ordered ZnTe0.8Se0.2 (space group I-4)
functional: r²SCAN
enthalpy of formation: -0.62 eV atom⁻¹

yttrium(III) telluride (Y2Te3) (space group R-3m), Ca_Y, in the growth that favours it most
functional: r2SCAN+rVV10 with HSE06 band edges
defect formation energy of the +1 charge state for EF at the valence band edge: 2.28 eV
defect formation energy of the 0 charge state for EF at the valence band edge: 1.56 eV
defect formation energy of the -1 charge state for EF at the valence band edge: 1.62 eV

ordered ZnSnAs1.5P0.5 (space group C2), V_Zn, in the growth that favours it most
functional: r2SCAN+rVV10 with HSE06 band edges
remark: further charges may be stable
defect formation energy of the +1 charge state for EF at the valence band edge: 1.73 eV
defect formation energy of the 0 charge state for EF at the valence band edge: 2.01 eV
defect formation energy of the -2 charge state for EF at the valence band edge: 2.44 eV

triiron aluminide (Fe3Al) (space group I4/mmm)
functional: r²SCAN
absorption cross section per unit volume of a small sphere in water from 400 to 700 nm: 17 μm²/μm³
absorption cross section per unit volume of a small sphere in water from 700 to 1350 nm: 6.1 μm²/μm³

Zn4Mn12CN3 (space group P4/mmm)
functional: r2SCAN + spin-orbit coupling
magnetocrystalline anisotropy constant: -1.19 MJ/m³
MCA energy: -0.15 meV per magnetic atom
net spin magnetization: 0.70 T

Be2(BO3)Br (space group R-3c)
functional: r²SCAN
energy above the hull (EAH): 0.0 meV atom⁻¹
E_coh: 5.88 eV atom⁻¹
density ρ: 2.77 g/cm3

In3Rh2 (space group P-3m1), -1.6% uniaxial strain along [0001]
functional: PET-OMat-S (machine-learned potential)
lowest zone-center optical phonon frequency (negative if imaginary): 101.1 cm^-1

melt-quenched amorphous ZnSnO3
functional: r2SCAN+rVV10
remark: a learned potential made the glass
density ρ: 6.34 g/cm3

Ag2Y2La (space group Cmcm)
functional: r²SCAN
lanthanum 5d density of states at the Fermi energy per eV per lanthanum atom: 1.31
lanthanum 4f density of states at the Fermi energy per eV per lanthanum atom: 0.12
yttrium 4d density of states at the Fermi energy per eV per yttrium atom: 0.99
silver 4d density of states at the Fermi energy per eV per silver atom: 0.067

TiNa2Cl4 (space group Pbam), (011) surface, terminated by NaCl over Cl, from the bulk band edges
functional: HSE06
VBM depth below vacuum: 4.62 eV

Ir9CoCr2 (space group P4/mmm)
functional: r²SCAN
minimum Co–Ir interatomic distance: 2.68 Å
minimum Cr–Ir interatomic distance: 2.68 Å
Ir–Ir nearest-neighbor distance: 2.68 Å

Fe7Pb7F34 (space group P-1)
functional: r2SCAN+U
ΔE to next VB (same spin): 2.22 eV
energy distance to the opposite-spin VBM: 2.00 eV

BeZrSi (space group P63/mmc), electrons in the conduction band
functional: r2SCAN + spin-orbit coupling
remark: The undoped crystal's own electrons and holes change the coefficient by 10 μV/K or more up to 10²¹ per cm³ at 300 K, up to 10²¹ at 600 K and up to 10²¹ at 900 K, and the second set's often at heavier doping and lower temperature too. Those values hang on the overlap, and on giving electrons and holes the same relaxation time. HSE06 gives these bands no gap
Seebeck coefficient α for a doping density of 1e+18/cm³ at 300 K: -15 μV K⁻¹
Seebeck coefficient α for a doping density of 1e+19/cm³ at 300 K: -16 μV K⁻¹
Seebeck coefficient α for a doping density of 1e+20/cm³ at 300 K: -18 μV K⁻¹
Seebeck coefficient α for a doping density of 1e+21/cm³ at 300 K: -25 μV K⁻¹

Y2Co15Al2 (space group R-3m)
functional: r2SCAN + spin-orbit coupling
aluminum orbital moment m_orb for S ∥ c: -0.002 μ_B

Mg6GeO8 (space group Fm-3m)
functional: PET-OMat-S (machine-learned potential)
Voigt–Reuss–Hill shear modulus: 96.42 GPa
Young's modulus E in the Hill approximation: 233.5 GPa
elastic tensor component C11: 234.9 GPa
elastic tensor component C12: 84.40 GPa
elastic tensor component C44: 113.8 GPa
Poisson's ratio νH in the Hill approximation: 0.211

Hf2RhN2 (space group I4/mmm)
functional: r²SCAN
elastic stiffness constant C11: 471 GPa
elastic stiffness constant C12: 198 GPa
elastic stiffness constant C13: 137 GPa
elastic stiffness constant C33: 541 GPa
elastic stiffness constant C44: 116 GPa
elastic stiffness constant C66: 213 GPa